Computed values

GeSn3Te3Se [Amm2]
functional: HISS
unit cell volume: 486.8 Å³
number of formula units Z: 2

SrPbSO6 [P312]
functional: r²SCAN+rVV10
conventional cell volume: 119.7 Å³
number of formula units Z: 1

Si2ZrTiO8 [Imm2]
functional: HSE06
unit cell volume: 231.3 Å³
number of formula units Z: 2
volume per atom: 9.636 Å³

LiBAs [P-3m1]
functional: r2SCAN
unit cell volume (Z = 2): 83.40 Å³

CaTi4O8 [R-3m]
functional: PBE
conventional cell volume (hexagonal axes): 517.3 Å³
number of formula units Z: 3

AlNi2Ti [I4/mmm]
functional: r2SCAN
unit cell volume: 99.94 Å³
number of formula units Z: 2
volume per atom: 12.49 Å³

Sn3Fe5 [Cmcm]
functional: r2SCAN
cell volume: 496.3 Å³
number of formula units Z: 4

NbAgRb2Se4 [Fddd]
functional: PET-OMat-S (machine-learned potential)
unit cell volume (Z = 8): 2198 Å³
volume per atom: 34.35 Å³

YKGeS4 [P21]
functional: r2SCAN
conventional cell volume (14 atoms): 358.4 Å³
volume per atom: 25.60 Å³

Sn2PbBaO6 [Pmm2]
functional: PBEsol
conventional cell volume: 139.6 Å³
number of atoms in the cell: 10
volume per atom: 13.96 Å³

TlCrTe2 [P-3m1]
functional: r²SCAN+rVV10
unit cell volume (Z = 1): 113.6 Å³

Ni2KS2 [P-3m1]
functional: r2SCAN
unit cell volume: 87.85 Å³
number of atoms in the cell: 5